Simulation summary

Q: What does r²SCAN give for orthorhombic PdNiSi2 (Pmn21)?
A: The total magnetic moment per formula unit is 0.00 μB.

Task: estimate the r²SCAN result for HgGaSbTe (R3m).
Answer: total magnetic moment per formula unit 0.00 μB

Q: What does rev-vdW-DF2 give for trigonal Y2PI2 (P-3m1)?
A: The total magnetic moment per formula unit is 0.00 μB.

Task: estimate the r²SCAN result for tetragonal Ta2LaBaN5 (P4/mmm).
Answer: total magnetic moment per formula unit 0.00 μB

Q: What does r²SCAN+rVV10 give for orthorhombic Ca4AsCl5 (Cmmm)?
A: The total magnetic moment per formula unit is 0.00 μB.

Task: estimate the GGA-PBEsol result for YNiZnSi2 (I-4m2).
Answer: total magnetic moment per formula unit 0.00 μB

Task: estimate the r²SCAN+rVV10 result for tetragonal (CH4)(S8) (P4/n).
Answer: total magnetic moment per formula unit 0.00 μB

Q: What does r²SCAN give for orthorhombic ZnAuZrSc (Pmm2)?
A: The total magnetic moment per formula unit is 0.00 μB.